In6S7 [P21/m] by PET-OMAD-S (machine-learned potential) → cell volume 588.2 Å³, number of atoms in the cell 26
BAl3Sb4 [Pmm2] by DFT (LDA) → cell volume V 198.4 Å³, number of formula units Z 1
LuBi2O4I [P4/mmm, No. 123] by DFT-HSE06 → volume of the conventional unit cell 144.9 Å³, number of formula units Z 1
CoPt12Ni3 [P4/mmm] by DFT-PBEsol → volume of the conventional unit cell (16 atoms) 223.6 Å³, volume per atom 13.97 Å³
LaMnTe4 [P4/nmm, No. 129] by r2SCAN+rVV10 → unit cell volume 389.2 Å³, number of formula units Z 2
Na2GdAcTe4 [Cccm] by r2SCAN+rVV10 → unit cell volume 1080 Å³, number of formula units Z 4
CeReIn5 [P4/mmm, No. 123] by TM → unit cell volume (Z = 1) 163.7 Å³
LuBi8In7O24 [P1] by r2SCANh → conventional cell volume (40 atoms) 565.6 Å³
InGa4P3As2 [R3m, No. 160] by MACE-MPA-0 (machine-learned potential) → conventional cell volume (hexagonal axes) 693.1 Å³, number of formula units Z 3, volume per atom 23.10 Å³
Cs4Ba3Mg10P10 [Amm2, No. 38] by LAK → unit cell volume 1484 Å³, number of formula units Z 2
LaIrSi3 [I4mm, No. 107] by AM05 → conventional cell volume 176.7 Å³, number of atoms in the cell 10
LaAc2GaN3 [P21, No. 4] by DFT-r2SCAN → unit-cell volume (Z = 4) 558.9 Å³, volume per atom 19.96 Å³
InBP2 [P-4m2, No. 115] by DFT (LDA) → unit cell volume 138.0 Å³, number of formula units Z 2, volume per atom 17.25 Å³
In2AlAs3 [P3m1, No. 156] by DFT-PBEsol → volume of the conventional unit cell (6 atoms) 158.1 Å³
ZrGe2Si3N8 [C2, No. 5] by SevenNet-0 (machine-learned potential) → cell volume V 316.4 Å³, number of formula units Z 2
Sc2Se3 [Fddd, No. 70] by PET-MAD-S 1.6 (machine-learned potential) → unit cell volume 1935 Å³, number of formula units Z 16